Computed values

| Compound | Symmetry | Theory | Result | experiment |
|---|---|---|---|---|
| Y2Ga3Si2 | C2/m | DFT (r2SCAN) | energy above hull 82 meV/atom; cohesive energy 4.30 eV/atom; states at Fermi level 0.25 per eV per atom; unenhanced Sommerfeld coefficient 4.06 mJ/(mol K²); density 5.49 g/cm³ | - |
| Ca10Si6F | I-42m | DFT (r2SCAN) | energy above hull 6 meV/atom; cohesive energy 3.81 eV/atom; states at Fermi level 0.57 per eV per atom; unenhanced Sommerfeld coefficient 23.0 mJ/(mol K²); density 2.29 g/cm³ | - |
| SrCu3Ag2 | P6/mmm | DFT (r2SCAN) | energy above hull 101 meV/atom; cohesive energy 3.25 eV/atom; states at Fermi level 0.39 per eV per atom; unenhanced Sommerfeld coefficient 5.52 mJ/(mol K²); density 7.57 g/cm³ | - |
| divanadium carbide (V2C) | Pbcn | DFT (r2SCAN) | energy above hull 9 meV/atom; cohesive energy 6.22 eV/atom; states at Fermi level 0.46 per eV per atom; unenhanced Sommerfeld coefficient 3.27 mJ/(mol K²); density 5.84 g/cm³ | V2C (hexagonal, P63/mmc): density = 5.75 g/cm³ (theoretical); VC0.5 (alloy, orthorhombic, Pbcn): Sommerfeld coefficient = 2.27 mJ/(mol K²) |
| Ag3Ga4 | C2/m | DFT (r2SCAN) | energy above hull 82 meV/atom; cohesive energy 2.78 eV/atom; states at Fermi level 0.29 per eV per atom; unenhanced Sommerfeld coefficient 4.76 mJ/(mol K²); density 7.97 g/cm³ | - |
| Ba6Sr2Ir | Immm | DFT (r2SCAN) | energy above hull 0.0 meV/atom; cohesive energy 2.69 eV/atom; states at Fermi level 0.84 per eV per atom; unenhanced Sommerfeld coefficient 17.82 mJ/(mol K²); density 3.80 g/cm³; formation energy with spin-orbit coupling -0.133 eV/atom | - |
| La3In2Ga4 | C2/m | DFT (r2SCAN) | energy above hull 35 meV/atom; cohesive energy 3.84 eV/atom; states at Fermi level 0.43 per eV per atom; unenhanced Sommerfeld coefficient 9.18 mJ/(mol K²); density 6.59 g/cm³ | - |
| Ti3VC2As2 | P3m1 | DFT (r2SCAN) | energy above hull 7 meV/atom; cohesive energy 5.88 eV/atom; states at Fermi level 0.59 per eV per atom; unenhanced Sommerfeld coefficient 11.04 mJ/(mol K²); density 5.95 g/cm³ | - |
| Sr3Ca5Mn3Fe5O24 | P1 | r2SCAN+U | energy above hull 28 meV/atom; states at Fermi level 0.12 per eV per atom; unenhanced Sommerfeld coefficient 11.2 mJ/(mol K²); density 4.92 g/cm³ | - |
| La4AgSnO | Cmcm | DFT (r2SCAN) | energy above hull 63 meV/atom; cohesive energy 4.74 eV/atom; states at Fermi level 0.49 per eV per atom; unenhanced Sommerfeld coefficient 8.05 mJ/(mol K²); density 6.53 g/cm³; formation energy with spin-orbit coupling -1.215 eV/atom | - |
| Mo2Pt | C2/m | DFT (r2SCAN) | energy above hull 94 meV/atom; cohesive energy 5.79 eV/atom; states at Fermi level 0.61 per eV per atom; unenhanced Sommerfeld coefficient 4.35 mJ/(mol K²); density 13.95 g/cm³; formation energy with spin-orbit coupling -0.135 eV/atom | - |
| YPd5Au2 | Pbam | DFT (r2SCAN) | energy above hull 7 meV/atom; cohesive energy 4.44 eV/atom; states at Fermi level 0.28 per eV per atom; unenhanced Sommerfeld coefficient 5.36 mJ/(mol K²); density 12.62 g/cm³; formation energy with spin-orbit coupling -0.508 eV/atom | - |
| Rb2NiBr6 | Fm-3m | r2SCAN+U+rVV10 | energy above hull 101 meV/atom; states at Fermi level 0.51 per eV per atom; unenhanced Sommerfeld coefficient 10.80 mJ/(mol K²); density 4.50 g/cm³ | - |
| Y3PdCu3 | Imm2 | DFT (r2SCAN) | energy above hull 58 meV/atom; cohesive energy 4.41 eV/atom; states at Fermi level 0.71 per eV per atom; unenhanced Sommerfeld coefficient 11.69 mJ/(mol K²); density 6.45 g/cm³ | - |
| MgZrTi2C | P4/mmm | DFT (r2SCAN) | energy above hull 88 meV/atom; cohesive energy 5.25 eV/atom; states at Fermi level 0.34 per eV per atom; unenhanced Sommerfeld coefficient 4.05 mJ/(mol K²); density 4.44 g/cm³ | - |
| Y8BiSb5 | I-4 | r2SCAN+rVV10 | energy above hull 38 meV/atom; cohesive energy 4.83 eV/atom; states at Fermi level 0.58 per eV per atom; unenhanced Sommerfeld coefficient 19.0 mJ/(mol K²); density 6.48 g/cm³; formation energy with spin-orbit coupling -1.160 eV/atom | - |
| CaNiRhAs2 | P4/nmm | DFT (r2SCAN) | energy above hull 0.0 meV/atom; cohesive energy 4.40 eV/atom; states at Fermi level 0.62 per eV per atom; unenhanced Sommerfeld coefficient 7.35 mJ/(mol K²); density 6.96 g/cm³ | - |
| Na3Pd3RhO8 | C2/m | DFT (r2SCAN) | energy above hull 87 meV/atom; cohesive energy 3.90 eV/atom; states at Fermi level 0.16 per eV per atom; unenhanced Sommerfeld coefficient 5.7 mJ/(mol K²); density 5.68 g/cm³ | - |
| Ba2Zn4GaSn3 | P-4m2 | DFT (r2SCAN) | energy above hull 13 meV/atom; cohesive energy 2.71 eV/atom; states at Fermi level 0.31 per eV per atom; unenhanced Sommerfeld coefficient 7.2 mJ/(mol K²); density 6.48 g/cm³; formation energy with spin-orbit coupling -0.452 eV/atom | - |
| Ca5LaAg6 | Cmmm | DFT (r2SCAN) | energy above hull 25 meV/atom; cohesive energy 2.91 eV/atom; states at Fermi level 0.72 per eV per atom; unenhanced Sommerfeld coefficient 20.4 mJ/(mol K²); density 5.36 g/cm³ | - |
| SrAu2Ga3 | C2/m | DFT (r2SCAN) | energy above hull 68 meV/atom; cohesive energy 3.35 eV/atom; states at Fermi level 0.38 per eV per atom; unenhanced Sommerfeld coefficient 5.46 mJ/(mol K²); density 8.92 g/cm³; formation energy with spin-orbit coupling -0.510 eV/atom | - |
| Cr2MnFe | Pmmm | DFT (r2SCAN) | energy above hull 152 meV/atom; cohesive energy 3.56 eV/atom; states at Fermi level 0.63 per eV per atom; unenhanced Sommerfeld coefficient 5.96 mJ/(mol K²); density 7.21 g/cm³ | - |
| Rh2SnSb | Pmn2_1 | DFT (r2SCAN) | energy above hull 0.0 meV/atom; cohesive energy 4.73 eV/atom; states at Fermi level 0.17 per eV per atom; unenhanced Sommerfeld coefficient 1.56 mJ/(mol K²); density 10 g/cm³; formation energy with spin-orbit coupling -0.547 eV/atom | - |
| ScCu2Ga2 | Immm | DFT (r2SCAN) | energy above hull 37 meV/atom; cohesive energy 3.88 eV/atom; states at Fermi level 0.33 per eV per atom; unenhanced Sommerfeld coefficient 3.90 mJ/(mol K²); density 6.78 g/cm³ | - |
| TiMo2NiP4 | P-3m1 | DFT (r2SCAN) | energy above hull 21 meV/atom; cohesive energy 5.07 eV/atom; states at Fermi level 0.40 per eV per atom; unenhanced Sommerfeld coefficient 7.60 mJ/(mol K²); density 6.21 g/cm³ | - |
| GdRe4Si2 | Pnnm | DFT (r2SCAN) | energy above hull 0.0 meV/atom; cohesive energy 6.72 eV/atom; states at Fermi level 0.37 per eV per atom; unenhanced Sommerfeld coefficient 6.02 mJ/(mol K²); density 14.15 g/cm³; formation energy with spin-orbit coupling -0.478 eV/atom | - |
| MgPd3Al6 | P21/m | DFT (r2SCAN) | energy above hull 79 meV/atom; cohesive energy 4.10 eV/atom; states at Fermi level 0.27 per eV per atom; unenhanced Sommerfeld coefficient 6.4 mJ/(mol K²); density 5.08 g/cm³ | - |
| La4Pt | I4/m | DFT (r2SCAN) | energy above hull 77 meV/atom; cohesive energy 4.77 eV/atom; states at Fermi level 0.77 per eV per atom; unenhanced Sommerfeld coefficient 9.05 mJ/(mol K²); density 7.48 g/cm³; formation energy with spin-orbit coupling -0.474 eV/atom | - |
| Ba2RhPd3Ge4 | P-4m2 | DFT (r2SCAN) | energy above hull 72 meV/atom; cohesive energy 4.41 eV/atom; states at Fermi level 0.59 per eV per atom; unenhanced Sommerfeld coefficient 13.8 mJ/(mol K²); density 7.82 g/cm³ | - |
| ZrNiGa2 | Cmcm | DFT (r2SCAN) | energy above hull 0.0 meV/atom; cohesive energy 4.65 eV/atom; states at Fermi level 0.48 per eV per atom; unenhanced Sommerfeld coefficient 4.56 mJ/(mol K²); density 7.86 g/cm³ | - |
| LaNiRhSnSb | P4/nmm | DFT (r2SCAN) | energy above hull 67 meV/atom; cohesive energy 4.72 eV/atom; states at Fermi level 0.72 per eV per atom; unenhanced Sommerfeld coefficient 8.50 mJ/(mol K²); density 8.57 g/cm³; formation energy with spin-orbit coupling -0.748 eV/atom | - |
| ZrNbRu2Si2 | Pm | DFT (r2SCAN) | energy above hull 26 meV/atom; cohesive energy 6.51 eV/atom; states at Fermi level 0.54 per eV per atom; unenhanced Sommerfeld coefficient 7.68 mJ/(mol K²); density 8.02 g/cm³ | - |